Simulation summary

MgInF5 [C2/c], electrons / HSE06 with spin–orbit coupling / peak relaxation-time-normalized power factor at 300 K: 3.1 ×10¹⁰ W/(m K² s) / peak relaxation-time-normalized power factor at 600 K: 8.7 ×10¹⁰ W/(m K² s) / peak relaxation-time-normalized power factor at 900 K: 16 ×10¹⁰ W/(m K² s)
magnesium selenate [Pnma], electrons in the conduction band / r²SCAN with spin–orbit coupling / peak relaxation-time-normalized power factor at 300 K: 3.1 ×10¹⁰ W/(m K² s) / peak relaxation-time-normalized power factor at 600 K: 8.4 ×10¹⁰ W/(m K² s) / peak relaxation-time-normalized power factor at 900 K: 15 ×10¹⁰ W/(m K² s)
Ag1 Ga1 Mg1 Se3 [Cm], electrons in the conduction band / r²SCAN with spin–orbit coupling (remark: The undoped crystal's own electrons and holes change the coefficient by 10 μV/K or more up to 10¹⁸ per cm³ at 900 K, and the second set's often at heavier doping and lower temperature too. Those values hang on the gap, and on giving electrons and holes the same relaxation time. r2SCAN usually makes a gap too narrow. HSE06 gives these bands a gap of 1.30 eV) / maximum power factor divided by relaxation time at 600 K with a Seebeck coefficient magnitude of at least 100 μV/K: 4.4 ×10¹⁰ W/(m K² s)
strontium scandate [Cmcm], hole carriers / r²SCAN with spin–orbit coupling / peak relaxation-time-normalized power factor at 300 K: 16 ×10¹⁰ W/(m K² s) / peak relaxation-time-normalized power factor at 600 K: 31 ×10¹⁰ W/(m K² s) / peak relaxation-time-normalized power factor at 900 K: 38 ×10¹⁰ W/(m K² s)
As4 Ga4 Hg1 S1 [R3m], electrons in the conduction band / r²SCAN with spin–orbit coupling (remark: The undoped crystal's own electrons and holes change the coefficient by 10 μV/K or more up to 10¹⁸ per cm³ at 900 K, and the second set's often at heavier doping and lower temperature too. Those values hang on the gap, and on giving electrons and holes the same relaxation time. r2SCAN usually makes a gap too narrow. HSE06 gives these bands a gap of 1.01 eV) / peak relaxation-time-normalized power factor at 300 K: 0.86 ×10¹⁰ W/(m K² s) / peak relaxation-time-normalized power factor at 600 K: 2.3 ×10¹⁰ W/(m K² s) / peak relaxation-time-normalized power factor at 900 K: 6.4 ×10¹⁰ W/(m K² s)
Ge1 Mg2 P4 Sn1 [I4̄], hole carriers / r²SCAN with spin–orbit coupling / peak relaxation-time-normalized power factor at 300 K: 16 ×10¹⁰ W/(m K² s) / peak relaxation-time-normalized power factor at 600 K: 46 ×10¹⁰ W/(m K² s) / peak relaxation-time-normalized power factor at 900 K: 70 ×10¹⁰ W/(m K² s)
Be2 Ge1 P4 Si1 [I4̄], hole carriers / HSE06 with spin–orbit coupling / maximum power factor divided by relaxation time at 300 K with a Seebeck coefficient magnitude of at least 100 μV/K: 15 ×10¹⁰ W/(m K² s)
S4 Si1 Sn2 [P2₁/c], hole carriers / HSE06 with spin–orbit coupling / peak relaxation-time-normalized power factor at 300 K: 13 ×10¹⁰ W/(m K² s) / peak relaxation-time-normalized power factor at 600 K: 23 ×10¹⁰ W/(m K² s) / peak relaxation-time-normalized power factor at 900 K: 26 ×10¹⁰ W/(m K² s)
Ba1 N2 Ti1 [P4/nmm], hole carriers / r²SCAN with spin–orbit coupling (remark: The undoped crystal's own electrons and holes change the coefficient by 10 μV/K or more up to 10¹⁸ per cm³ at 900 K, and the second set's often at heavier doping and lower temperature too. Those values hang on the gap, and on giving electrons and holes the same relaxation time. r2SCAN usually makes a gap too narrow. HSE06 gives these bands a gap of 1.74 eV) / peak relaxation-time-normalized power factor at 300 K: 29 ×10¹⁰ W/(m K² s) / peak relaxation-time-normalized power factor at 600 K: 61 ×10¹⁰ W/(m K² s) / peak relaxation-time-normalized power factor at 900 K: 96 ×10¹⁰ W/(m K² s)
LiAsF6·3H2O [P63mc], holes / HSE06 with spin–orbit coupling / peak relaxation-time-normalized power factor at 300 K: 11 ×10¹⁰ W/(m K² s) / peak relaxation-time-normalized power factor at 600 K: 18 ×10¹⁰ W/(m K² s) / peak relaxation-time-normalized power factor at 900 K: 27 ×10¹⁰ W/(m K² s)
yttrium disulfide [C2/m], hole carriers / r²SCAN with spin–orbit coupling / peak relaxation-time-normalized power factor at 300 K: 13 ×10¹⁰ W/(m K² s) / peak relaxation-time-normalized power factor at 600 K: 36 ×10¹⁰ W/(m K² s) / peak relaxation-time-normalized power factor at 900 K: 57 ×10¹⁰ W/(m K² s)
yttrium oxytungstate [P2/c], electrons in the conduction band / HSE06 with spin–orbit coupling (remark: The electrons are so heavy that they may hop rather than move in bands, which the calculation assumes) / peak relaxation-time-normalized power factor at 300 K: 9.2 ×10¹⁰ W/(m K² s) / peak relaxation-time-normalized power factor at 600 K: 10 ×10¹⁰ W/(m K² s) / peak relaxation-time-normalized power factor at 900 K: 9.2 ×10¹⁰ W/(m K² s)
Ba(ClO₃)₂·H₂O [C2/c], hole carriers / HSE06 with spin–orbit coupling (remark: The holes are so heavy that they may hop rather than move in bands, which the calculation assumes) / peak relaxation-time-normalized power factor at 300 K: 10 ×10¹⁰ W/(m K² s) / peak relaxation-time-normalized power factor at 600 K: 10 ×10¹⁰ W/(m K² s) / peak relaxation-time-normalized power factor at 900 K: 9.5 ×10¹⁰ W/(m K² s)
Au2 Ba1 F12 [P4̄m2], electrons in the conduction band / HSE06 with spin–orbit coupling / peak relaxation-time-normalized power factor at 300 K: 14 ×10¹⁰ W/(m K² s) / peak relaxation-time-normalized power factor at 600 K: 22 ×10¹⁰ W/(m K² s) / peak relaxation-time-normalized power factor at 900 K: 24 ×10¹⁰ W/(m K² s)
Ag1 Ba1 S4 V1 [P2₁/m], electrons in the conduction band / r²SCAN with spin–orbit coupling (remark: The undoped crystal's own electrons and holes change the coefficient by 10 μV/K or more up to 10¹⁸ per cm³ at 900 K, and the second set's often at heavier doping and lower temperature too. Those values hang on the gap, and on giving electrons and holes the same relaxation time. r2SCAN usually makes a gap too narrow) / maximum power factor divided by relaxation time at 300 K with a Seebeck coefficient magnitude of at least 100 μV/K: 6.6 ×10¹⁰ W/(m K² s)
lithium boron nitride [P4₂/mnm], electrons in the conduction band / r²SCAN with spin–orbit coupling / peak relaxation-time-normalized power factor at 300 K: 11 ×10¹⁰ W/(m K² s) / peak relaxation-time-normalized power factor at 600 K: 29 ×10¹⁰ W/(m K² s) / peak relaxation-time-normalized power factor at 900 K: 57 ×10¹⁰ W/(m K² s)
As1 Ir1 Se1 [Pca2₁], electrons in the conduction band / HSE06 with spin–orbit coupling / maximum power factor divided by relaxation time at 300 K with a Seebeck coefficient magnitude of at least 100 μV/K: 3.2 ×10¹⁰ W/(m K² s) / maximum power factor divided by relaxation time at 600 K with a Seebeck coefficient magnitude of at least 100 μV/K: 11 ×10¹⁰ W/(m K² s)
Au1 Sc1 Se3 Sr1 [P2₁/m], hole carriers / HSE06 with spin–orbit coupling / peak relaxation-time-normalized power factor at 300 K: 5.3 ×10¹⁰ W/(m K² s) / peak relaxation-time-normalized power factor at 600 K: 12 ×10¹⁰ W/(m K² s) / peak relaxation-time-normalized power factor at 900 K: 17 ×10¹⁰ W/(m K² s)
ordered Ga₀.₈₇₅Al₀.₁₂₅P [F4̄3m], hole carriers / r²SCAN with spin–orbit coupling / peak relaxation-time-normalized power factor at 300 K: 16 ×10¹⁰ W/(m K² s) / peak relaxation-time-normalized power factor at 600 K: 45 ×10¹⁰ W/(m K² s) / peak relaxation-time-normalized power factor at 900 K: 78 ×10¹⁰ W/(m K² s)
CoAuS2 [R-3m], holes / HSE06 with spin–orbit coupling / peak relaxation-time-normalized power factor at 300 K: 4.8 ×10¹⁰ W/(m K² s) / peak relaxation-time-normalized power factor at 600 K: 17 ×10¹⁰ W/(m K² s) / peak relaxation-time-normalized power factor at 900 K: 37 ×10¹⁰ W/(m K² s)
As1 Cd1 P1 Sn1 [I2₁2₁2₁], hole carriers / HSE06 with spin–orbit coupling / peak relaxation-time-normalized power factor at 300 K: 9.1 ×10¹⁰ W/(m K² s) / peak relaxation-time-normalized power factor at 600 K: 32 ×10¹⁰ W/(m K² s) / peak relaxation-time-normalized power factor at 900 K: 60 ×10¹⁰ W/(m K² s)
As2 Cu9 S12 Sb1 [I4̄2m], hole carriers / HSE06 with spin–orbit coupling / peak relaxation-time-normalized power factor at 300 K: 16 ×10¹⁰ W/(m K² s) / peak relaxation-time-normalized power factor at 600 K: 33 ×10¹⁰ W/(m K² s) / peak relaxation-time-normalized power factor at 900 K: 54 ×10¹⁰ W/(m K² s)
Al1 Au1 Te2 [Pccm], hole carriers / HSE06 with spin–orbit coupling / maximum power factor divided by relaxation time at 300 K with a Seebeck coefficient magnitude of at least 100 μV/K: 3.2 ×10¹⁰ W/(m K² s) / maximum power factor divided by relaxation time at 600 K with a Seebeck coefficient magnitude of at least 100 μV/K: 12 ×10¹⁰ W/(m K² s)
sodium orthosilicate [P1̄], hole carriers / HSE06 with spin–orbit coupling (remark: The holes are so heavy that they may hop rather than move in bands, which the calculation assumes) / peak relaxation-time-normalized power factor at 300 K: 5.8 ×10¹⁰ W/(m K² s) / peak relaxation-time-normalized power factor at 600 K: 7.2 ×10¹⁰ W/(m K² s) / peak relaxation-time-normalized power factor at 900 K: 7.1 ×10¹⁰ W/(m K² s)
3R β-copper(I) thiocyanate [R3m], hole carriers / HSE06 with spin–orbit coupling / peak relaxation-time-normalized power factor at 300 K: 9.1 ×10¹⁰ W/(m K² s) / peak relaxation-time-normalized power factor at 600 K: 25 ×10¹⁰ W/(m K² s) / peak relaxation-time-normalized power factor at 900 K: 44 ×10¹⁰ W/(m K² s)
NaBrO₂·3H₂O [P1̄], hole carriers / HSE06 with spin–orbit coupling (remark: The holes are so heavy that they may hop rather than move in bands, which the calculation assumes) / peak relaxation-time-normalized power factor at 300 K: 5.5 ×10¹⁰ W/(m K² s) / peak relaxation-time-normalized power factor at 600 K: 5.5 ×10¹⁰ W/(m K² s) / peak relaxation-time-normalized power factor at 900 K: 5.3 ×10¹⁰ W/(m K² s)
Al3 Cu1 Se5 [P1], hole carriers / HSE06 with spin–orbit coupling / maximum power factor divided by relaxation time at 300 K with a Seebeck coefficient magnitude of at least 100 μV/K: 10 ×10¹⁰ W/(m K² s)
Ca2 O4 Pt1 [Pbam], hole carriers / r²SCAN with spin–orbit coupling (remark: The undoped crystal's own electrons and holes change the coefficient by 10 μV/K or more up to 10¹⁸ per cm³ at 900 K, and the second set's often at heavier doping and lower temperature too. Those values hang on the gap, and on giving electrons and holes the same relaxation time. r2SCAN usually makes a gap too narrow. HSE06 gives these bands a gap of 2.85 eV) / peak relaxation-time-normalized power factor at 300 K: 13 ×10¹⁰ W/(m K² s) / peak relaxation-time-normalized power factor at 600 K: 26 ×10¹⁰ W/(m K² s) / peak relaxation-time-normalized power factor at 900 K: 30 ×10¹⁰ W/(m K² s)
L12 Pd₃Sn, hole carriers / r²SCAN with spin–orbit coupling (remark: The undoped crystal's own electrons and holes change the coefficient by 10 μV/K or more up to 10²¹ per cm³ at 300 K, up to 10²¹ at 600 K and up to 10²¹ at 900 K, and the second set's often at heavier doping and lower temperature too. Those values hang on the overlap, and on giving electrons and holes the same relaxation time) / peak relaxation-time-normalized power factor at 300 K: 23 ×10¹⁰ W/(m K² s) / peak relaxation-time-normalized power factor at 600 K: 53 ×10¹⁰ W/(m K² s) / peak relaxation-time-normalized power factor at 900 K: 64 ×10¹⁰ W/(m K² s)
Cu2 S4 Ti1 Zn1 [I4̄2m], electrons in the conduction band / r²SCAN with spin–orbit coupling (remark: The undoped crystal's own electrons and holes change the coefficient by 10 μV/K or more up to 10¹⁸ per cm³ at 600 K and up to 10¹⁹ at 900 K, and the second set's often at heavier doping and lower temperature too. Those values hang on the gap, and on giving electrons and holes the same relaxation time. r2SCAN usually makes a gap too narrow. HSE06 gives these bands a gap of 1.64 eV) / maximum power factor divided by relaxation time at 300 K with a Seebeck coefficient magnitude of at least 100 μV/K: 5.7 ×10¹⁰ W/(m K² s)
digallium pentatelluride [I4/m], electrons in the conduction band / r²SCAN with spin–orbit coupling (remark: The undoped crystal's own electrons and holes change the coefficient by 10 μV/K or more up to 10¹⁸ per cm³ at 900 K, and the second set's often at heavier doping and lower temperature too. Those values hang on the gap, and on giving electrons and holes the same relaxation time. r2SCAN usually makes a gap too narrow. HSE06 gives these bands a gap of 1.44 eV) / maximum power factor divided by relaxation time at 300 K with a Seebeck coefficient magnitude of at least 100 μV/K: 12 ×10¹⁰ W/(m K² s) / maximum power factor divided by relaxation time at 600 K with a Seebeck coefficient magnitude of at least 100 μV/K: 45 ×10¹⁰ W/(m K² s)
calcium tetrafluoroborate [C2/m], electrons in the conduction band / r²SCAN with spin–orbit coupling / peak relaxation-time-normalized power factor at 300 K: 3.5 ×10¹⁰ W/(m K² s) / peak relaxation-time-normalized power factor at 600 K: 9.3 ×10¹⁰ W/(m K² s) / peak relaxation-time-normalized power factor at 900 K: 15 ×10¹⁰ W/(m K² s)